{"compound": "Ba₆P₂I₃Br", "space_group": "C2/m, no. 12", "method": "r²SCAN+rVV10", "N(EF) with SOC [per eV per atom]": 0.41}
{"compound": "Ta₃Sb", "space_group": "P4/mmm, no. 123", "method": "r2SCAN", "N(EF) with SOC [per eV per atom]": 0.43}
{"compound": "SrMg₃Au₂", "space_group": "P6/mmm, no. 191", "method": "r2SCAN", "N(EF) with SOC [per eV per atom]": 0.46}
{"compound": "Sr₂PdAuP₂", "space_group": "P-6m2, no. 187", "method": "r2SCAN", "N(EF) with SOC [per eV per atom]": 0.18}
{"compound": "Sr₃Ni₂PuO₉", "space_group": "P-3m1, no. 164", "method": "r²SCAN+U", "N(EF) with SOC [per eV per atom]": 0.17}
{"compound": "NiAuSb₄", "space_group": "P2₁/c, no. 14", "method": "r2SCAN", "N(EF) with SOC [per eV per atom]": 0.50}
{"compound": "La2Ni15Au2", "space_group": "R-3m", "method": "r2SCAN", "N(EF) with SOC [per eV per atom]": 1.15}
{"compound": "Sc₂HfIr₂", "space_group": "P-3m1, no. 164", "method": "r2SCAN", "N(EF) with SOC [per eV per atom]": 0.56, "spin-orbit-corrected cohesive energy E_coh [eV per atom]": 6.30}